First-principles data

Crystal  Theory  Remark  Result  experimental value
Ga(001) on a CaSO4(001) substrate  r²SCAN+rVV10 with HSE06 band edges  this method failed a lab check: a barrier's change between two metals on one substrate  electron barrier 3.60 eV; hole barrier 4.62 eV  -
Cu6Sn5(001) on a ZnSiAs2(100) substrate  r²SCAN+rVV10 with HSE06 band edges  this method failed a lab check: a barrier's change between two metals on one substrate  electron barrier 1.18 eV; hole barrier 0.51 eV  -
ErSb/InGaP2(110) Schottky contact  r²SCAN with HSE06 band edges  this method failed a lab check: a barrier's change between two contacts on one III–V crystal; this method failed a lab check: a barrier's change between two nitrides or other such compounds on Si or Ge; 4f levels left out  electron barrier 0.80 eV; hole barrier 0.93 eV  -
Nb(110) on a BaMg2Sb2(0001) substrate, coincidence cell 2  r²SCAN+rVV10 with HSE06 band edges  this method failed a lab check: a barrier's change between two metals on one substrate  electron barrier 0.0643 eV; hole barrier 1.10 eV  -
Fm-3m Rh(100) on 4H SiC(10-10)  r²SCAN+rVV10 with HSE06 band edges  this method failed a lab check: a barrier's change between two metals on one substrate  electron barrier 2.01 eV; hole barrier 1.13 eV  -
Fe4N(110) on a ZnSiAs2(110) substrate  r²SCAN+rVV10 with HSE06 band edges  this method failed a lab check: a barrier's change between two metals on one substrate  electron barrier 1.04 eV; hole barrier 0.651 eV  -
Fd-3m NdMg2(110) on Fd-3m ZnGa2O4(110)  r²SCAN+rVV10 with HSE06 band edges  this method failed a lab check: a barrier's change between two metals on one substrate; 4f levels left out  electron barrier 0.37 eV; hole barrier 4.05 eV  -
NbGa3/AlGaN2(000-1) Schottky contact  r²SCAN with HSE06 band edges  this method failed its lab check  electron barrier 1.12 eV; hole barrier 3.06 eV  -
Au(111) on a 4H SiC(11-20) substrate, coincidence cell 2  r²SCAN+rVV10 with HSE06 band edges  this method failed a lab check: a barrier's change between two metals on one substrate  electron barrier 1.57 eV; hole barrier 1.57 eV  -
Ta2C(0001) on a MnPS3(001) substrate  r²SCAN+rVV10 with HSE06 band edges  this method failed a lab check: a barrier's change between two metals on one substrate  electron barrier 1.77 eV; hole barrier 1.21 eV  -
AuSn(0001) on a GdScO3(110) substrate  r²SCAN+rVV10 with HSE06 band edges  this method failed a lab check: a barrier's change between two metals on one substrate; 4f levels left out  electron barrier 3.24 eV; hole barrier 3.04 eV  -
Be(0001) on a Sr2In2O5(100) substrate  r²SCAN+rVV10 with HSE06 band edges  this method failed a lab check: a barrier's change between two metals on one substrate  electron barrier 1.14 eV; hole barrier 1.16 eV  -
ZrBi on AlN(10-10)  r²SCAN with HSE06 band edges  this method failed its lab check  electron barrier 2.31 eV; hole barrier 3.30 eV  -
monolayer SnSe on AuIn2(111)  r²SCAN+rVV10 with HSE06 band edges  this method failed a lab check: a barrier's change between two contacts, against spectra  electron barrier 0.656 eV; hole barrier 0.889 eV  -
CoSi2/Si(001) Schottky contact, with Al segregation  r²SCAN with HSE06 band edges  this method failed its lab check  electron barrier 0.56 eV; hole barrier 0.56 eV  -
Cd/Ge(111) Schottky contact  r²SCAN with HSE06 band edges  -  electron barrier 0.660 eV; hole barrier -0.00759 eV  -
YGe(111) on a CaO(100) substrate  r²SCAN+rVV10 with HSE06 band edges  this method failed a lab check: a barrier's change between two metals on one substrate  electron barrier 1.81 eV; hole barrier 3.50 eV  -
TiN/In2AsP(110) Schottky contact  r²SCAN with HSE06 band edges  this method failed a lab check: a barrier's change between two contacts on one III–V crystal; this method failed a lab check: a barrier's change between two nitrides or other such compounds on Si or Ge  electron barrier -0.153 eV; hole barrier 0.904 eV  -
Ta4AlC3(0001) on a WS2(0001) substrate  r²SCAN+rVV10 with HSE06 band edges  this method failed a lab check: a barrier's change between two metals on one substrate  electron barrier 0.531 eV; hole barrier 0.973 eV  -
ThN(100) on a B(10-11) substrate  r²SCAN+rVV10 with HSE06 band edges  this method failed a lab check: a barrier's change between two metals on one substrate  electron barrier 1.80 eV; hole barrier 0.26 eV  -
TiN(100) on a SrIn2P2(0001) substrate  r²SCAN+rVV10 with HSE06 band edges  this method failed a lab check: a barrier's change between two metals on one substrate  electron barrier 0.804 eV; hole barrier 0.198 eV  -
Ti5Si3 on Si(111), with segregated S  r²SCAN with HSE06 band edges  this method failed its lab check  electron barrier 0.42 eV; hole barrier 0.70 eV  -
Fm-3m ZrN(100) on P63/mmc MnTe(10-10)  r²SCAN+rVV10 with HSE06 band edges  this method failed a lab check: a barrier's change between two metals on one substrate  electron barrier 0.360 eV; hole barrier 0.705 eV  -
bcc W(100) on a hexagonal GaN(10-10) substrate  r²SCAN+rVV10 with HSE06 band edges  this method failed a lab check: a barrier's change between two metals on one substrate  electron barrier 1.15 eV; hole barrier 2.05 eV  W on GaN: Schottky barrier for electrons = 0.68 eV (298 K, recessed anode on AlGaN/GaN diode, metal contacts GaN channel sidewall, I-V)
InTe(100) on a GaF3(11-20) substrate  r²SCAN+rVV10 with HSE06 band edges  this method failed a lab check: a barrier's change between two metals on one substrate  electron barrier 0.690 eV; hole barrier 7.07 eV  -
Tb/ZnTe(001) Schottky contact  r²SCAN with HSE06 band edges  this method failed a lab check: a barrier's change between two contacts on one III–V crystal; this method failed a lab check: a barrier's change between two nitrides or other such compounds on Si or Ge; 4f levels left out  electron barrier 0.87 eV; hole barrier 1.09 eV  -
Pt(110) on a CaTiO3(010) substrate, coincidence cell 4  r²SCAN+rVV10 with HSE06 band edges  this method failed a lab check: a barrier's change between two metals on one substrate  electron barrier 0.867 eV; hole barrier 3.06 eV  -
Ni3Si/Si(001) Schottky contact, with Te segregation  r²SCAN with HSE06 band edges  this method failed its lab check  electron barrier 0.22 eV; hole barrier 0.90 eV  -
ZrAl3(101) on a Mg2V2O7(001) substrate  r²SCAN+rVV10 with HSE06 band edges  this method failed a lab check: a barrier's change between two metals on one substrate  electron barrier 0.342 eV; hole barrier 3.88 eV  -
WC(10-10) on a FeF2(001) substrate  r²SCAN+rVV10 with HSE06 band edges  this method failed a lab check: a barrier's change between two metals on one substrate  electron barrier 2.03 eV; hole barrier 1.68 eV  -
LiYF4(101) with a Ce(001) overlayer  r²SCAN+rVV10 with HSE06 band edges  -  electron barrier 2.62 eV  -
TaN(10-10) (P-6m2) on a Bi4Si3O12(110) substrate  r²SCAN+rVV10 with HSE06 band edges  this method failed a lab check: a barrier's change between two metals on one substrate  electron barrier 1.69 eV; hole barrier 3.14 eV  -